Computed values

At the DFT (PBEsol) level, NbCu2Al (space group P6_3/mmc) shows a unit cell volume of 112.2 Å³ and a number of atoms in the cell of 8.
According to rev-vdW-DF2, W2S2SeTe (space group P3m1) has a volume of the unit cell of 121.3 Å³ and a number of formula units Z of 1.
At the r2SCAN meta-GGA level, Sc3IrC4 (space group C2/m) shows a conventional cell volume of 371.5 Å³, a number of formula units Z of 4 and a volume per atom of 11.61 Å³.
At the r2SCAN meta-GGA level, TiPd5Au2 (space group I4/mmm) shows a cell volume of 248.2 Å³ and a number of atoms in the cell of 16.
At the r²SCAN+U level, KNi3AlSi3O10(OH)2 (space group P1) shows a cell volume (22 atoms) of 248.4 Å³.
According to DFT (PBEsol), bcc Au has a unit cell volume of 34.11 Å³ and a number of atoms in the cell of 2.
According to DFT (PBEsol), EuHfO2S (space group P4/mmm) has a unit cell volume (5 atoms) of 83.74 Å³ and a volume per atom of 16.75 Å³.
According to r2SCAN meta-GGA, LiCu5AgBe3 (space group P4mm) has a unit cell volume of 111.8 Å³ and a number of formula units Z of 1.
According to r2SCAN meta-GGA, Al31Si (space group Pm-3m) has a volume of the conventional unit cell of 509.4 Å³ and a number of formula units Z of 1.
According to r2SCAN meta-GGA, BaScCuSe3 (space group Cmcm) has a unit cell volume of 579.5 Å³ and a number of atoms in the cell of 24.
According to DFT (PBEsol), YScO3 (space group R3c) has a conventional cell volume (hexagonal axes) of 380.0 Å³ and a number of atoms in the cell of 30.
According to SCAN+rVV10, Li2Ca4PNSe2 (space group I4/mmm) has a volume of the unit cell of 432.9 Å³, a number of atoms in the cell of 20 and a volume per atom of 21.64 Å³.
At the CHGNet 0.3.0+D3(BJ) (machine-learned potential) level, wurtzite CuI (space group P63mc) shows a volume of the conventional unit cell (Z = 2) of 106.5 Å³.
At the r²SCAN+U level, Fe3(P2O7)2 (space group P1) shows a volume of the unit cell of 276.2 Å³ and a number of formula units Z of 1.
According to r2SCAN meta-GGA, Rb2KNF6 (space group Fm-3m) has a unit cell volume (Z = 4) of 633.6 Å³ and a volume per atom of 15.84 Å³.
At the r2SCAN meta-GGA level, Ca2Ag6In (space group P-3m1) shows a unit cell volume (9 atoms) of 195.1 Å³.
According to r2SCAN meta-GGA, Mo5N6 (space group P63/mcm) has a conventional cell volume (Z = 2) of 229.5 Å³.
At the DFT-LDA level, SiC (space group Pnnm) shows a unit cell volume of 85.46 Å³ and a number of formula units Z of 4.
According to PET-MAD-S 1.6+D3(BJ) (machine-learned potential), Zr3Si3N8 (space group R-3m) has a unit cell volume (hexagonal axes, 42 atoms) of 453.2 Å³.
At the r2SCAN meta-GGA level, K8Sc9Zr18O18N18 (space group Cm) shows a volume of the unit cell (Z = 2) of 1855 Å³.
At the DFT (PBEsol) level, Pd6InSn (space group P-6m2) shows a volume of the unit cell of 125.3 Å³ and a number of atoms in the cell of 8.
At the r2SCAN meta-GGA level, Na2MgSiTe4 (space group I-4) (remark: doubtful: it relaxed to a cell whose proportions differ from the given one's by over 8%) shows a unit cell volume of 551.5 Å³ and a number of formula units Z of 2.
According to WC, BaMg2As2 (space group C2/m) has a volume of the conventional unit cell of 267.8 Å³, a number of atoms in the cell of 10 and a volume per atom of 26.78 Å³.
At the r2SCAN meta-GGA level, ScBiOS2 (space group Ima2) shows a unit cell volume of 380.8 Å³ and a number of atoms in the cell of 20.
At the r2SCAN meta-GGA level, SrGe2O5 (space group P-1) shows a volume of the unit cell of 191.5 Å³ and a number of formula units Z of 2.
According to PET-OMat-S (machine-learned potential), Mg3STe2 (space group Imm2) has a unit cell volume (12 atoms) of 362.3 Å³ and a volume per atom of 30.19 Å³.
According to GFN1-xTB (tight binding), Al5P3As2 (space group I-4m2) has a unit cell volume of 429.2 Å³ and a number of atoms in the cell of 20.
At the r2SCAN meta-GGA level, ScNi2Ge3 (space group I4/mmm) shows a unit cell volume (24 atoms) of 371.5 Å³.
According to DFT (PBEsol), SnPtSe4 (space group Imma) has a conventional cell volume (Z = 4) of 600.1 Å³.
At the DFT (PBEsol) level, IrSn2 (space group Fm-3m) shows a volume of the conventional unit cell (12 atoms) of 255.6 Å³.
At the r2SCAN meta-GGA level, Cs3O(NO2) (space group I4cm) shows a conventional cell volume (Z = 4) of 733.0 Å³.
According to r²SCAN+rVV10, Ag2PbMgS4 (space group I-4) has a conventional cell volume of 388.2 Å³ and a number of atoms in the cell of 16.